DFT results

We ran r²SCAN+rVV10 on AgSnSb2Te4 [P2/m] and found that its average atomic basin volume of silver from Bader analysis is 21.8 Å3, its average atomic basin volume of tin from Bader analysis is 24.9 Å3, its average atomic basin volume of antimony from Bader analysis is 26.9 Å3 and its average atomic basin volume of tellurium from Bader analysis is 33.6 Å3.